Calculated properties

* tetragonal YSi2 (001) on orthorhombic Sr3As4 (110): r²SCAN+rVV10 shortest interatomic distance across the interface 2.34 angstrom, interface dipole potential 1.15 eV
* rhombohedral PtCoO2 (0001) on tetragonal ThCl4 (100): r²SCAN+rVV10 shortest interatomic distance across the interface 2.30 angstrom, interface dipole potential 0.62 eV
* monoclinic CuAl (10-1) on monoclinic B4C (010): r²SCAN+rVV10 shortest interatomic distance across the interface 1.96 angstrom
* Fm-3m LaTe(100) on R-3 CaSnO3(0001): r²SCAN+rVV10 shortest interatomic distance across the interface 2.27 angstrom, interface dipole potential 2.54 eV
* Pm-3m LaPb3(110) on F-43m BeTe(110): r²SCAN+rVV10 shortest interatomic distance across the interface 2.65 angstrom, interface dipole potential -0.87 eV
* cubic Pt (111) on cubic InP (110), lattice match 4: r²SCAN+rVV10 shortest interatomic distance across the interface 2.20 angstrom, interface dipole potential 1.70 eV
* orthorhombic YGe (010) on orthorhombic SrCaGe (001): r²SCAN+rVV10 shortest interatomic distance across the interface 2.67 angstrom, interface dipole potential 2.22 eV
* P63/mmc Lu(10-10) on Pm-3m SrTiO3(100): r²SCAN+rVV10 shortest interatomic distance across the interface 2.22 angstrom, interface dipole potential -0.225 eV
* rhombohedral PtCoO2 (01-12) on orthorhombic CaSO4 (100): r²SCAN+rVV10 shortest interatomic distance across the interface 2.00 angstrom, interface dipole potential -0.07 eV
* orthorhombic YSi (010) on monoclinic Bi2In4S9 (101): r²SCAN+rVV10 shortest interatomic distance across the interface 2.68 angstrom, interface dipole potential -0.80 eV
* P4/nmm HfSiS(001) on F-43m InP(110): r²SCAN+rVV10 shortest interatomic distance across the interface 3.28 angstrom, interface dipole potential 0.04 eV
* trigonal Ta2C (01-11) on orthorhombic Sn2S3 (001): r²SCAN+rVV10 shortest interatomic distance across the interface 2.40 angstrom, interface dipole potential -0.59 eV